Simulation summary

Q: What does r2SCAN+rVV10 with HSE06 band edges give for Ni on Zn's site in ZnIn2TeSe3 (P1)?
A: The PL band width W(300 K) for hole capture by the -1 state is 0.24 eV.